HSE06 hybrid DFT gives C5H10N2F2 (C2/c) a calculated band gap of 6.8 eV.
r2SCAN+U gives Ac4Co3FeO12 (P-1) an effective density of valence states at 300 K of 2.3e+19 per cm³, a distance to the next valence band of its spin of 0.03 eV and a distance to the valence top of the other spin of 0.28 eV.
r2SCAN+U predicts that K2Mn(CO3)2 (R-3m) has an energy above hull of 0.0 meV/atom and a density of 3.04 g/cm³.
r2SCAN shifted to the HSE06 gap predicts that NaCN phase III has a refractive index at 589 nm (along a) of 1.45, a refractive index at 589 nm (along b) of 1.48 and a refractive index at 589 nm (along c) of 1.70. Experiment gives NaCN (B1, Fm-3m) a refractive index of 1.452 (at 589 nm).
HSE06 + spin-orbit coupling gives the interface of InAsSb (Sb content 6.25%) with InGaSb (In content 12.5%), coherently strained to (001)-oriented InAs0.9375Sb0.0625 an electron barrier from the first layer into the second of 0.798 eV, a hole barrier from the first layer into the second of -0.555 eV, a calculated first layer's gap of 0.207 eV and a calculated second layer's gap of 0.449 eV.
r2SCAN meta-GGA gives PrPtSi (I4_1md) a permittivity at 633 nm (ε1) of -4.3 and a permittivity at 633 nm (ε2) of 14.
r2SCAN+rVV10 gives C5H11NO2S (C2/c) an electrons per atom (filled shells, C 2p) of 2.8, a band centre from the valence band top (filled shells, C 2p) of -5.70 eV, an electrons per atom (filled shells, H 1s) of 0.6, a band centre from the valence band top (filled shells, H 1s) of -6.29 eV, an electrons per atom (filled shells, O 2p) of 4.7 and a band centre from the valence band top (filled shells, O 2p) of -3.64 eV.
PET-MAD-S 1.6 (machine-learned potential) predicts that Mg2Cd2HgTe5 (Cm) (-1% biaxial strain in the (001) plane) has an energy relative to the unstrained cell of 0.893 meV/atom and a mean in-plane stress, positive in tension of -0.427 GPa.
r2SCAN+U and HSE06 predicts that CoSO4·H2O (C2/c) has a static dielectric constant of 7.
r2SCAN meta-GGA gives Ni2Au2In (P4/mbm) a colour CIELAB (L*) of 78, a colour CIELAB (a*) of 3, a colour CIELAB (b*) of 1 and a colour CIELAB (C*) of 3.
G0W0+BSE predicts that Kr (P63/mmc) has a binding energy of the lowest direct exciton of 2.061 eV, an energy of the lowest bright exciton of 9.750 eV, an onset of strong absorption (10 per μm) of 9.508 eV, a reflectance at 589 nm of 2.398 %, a refractive index at 589 nm of 1.367 and a refractive index at 193 nm of 1.461. Experiment gives Kr (solid, Fm-3m) an exciton binding energy of 1.53 eV (depends on the exciton model applied) and a refractive index of 1.346 (at 546.1 nm, solid at the triple point).
HSE06 hybrid DFT predicts that Zr on Y's site in A-type Y2O3 (P-3m1) has a transition level above valence band (+1/0) of 5.05 eV, a transition level below conduction band (+1/0) of 0.69 eV, a transition level above valence band (0/-1) of 5.20 eV and a transition level below conduction band (0/-1) of 0.54 eV.